Simulation summary

4H-SiC with an amorphous Y<sub>2</sub>O<sub>3</sub> overlayer was studied in DFT-r2SCAN (remark: a learned potential made the glass), where its insulator density equals 5.00 g/cm3 and its gate dielectric optical permittivity ε<sub>opt</sub> equals 3.81.
La<sub>2</sub>YCuS<sub>5</sub> [Pnma] was studied in DFT-r2SCAN, where its modulus of elasticity in shear equals 38.5 GPa, its Young's modulus of elasticity equals 99.8 GPa, its Poisson's coefficient ν equals 0.30, its mass density equals 4.89 g/cm3, its modulus of hydrostatic compression equals 80.7 GPa and its universal anisotropy index (5G_V/G<sub>R</sub> + K<sub>V</sub>/K<sub>R</sub> − 6) equals 0.17.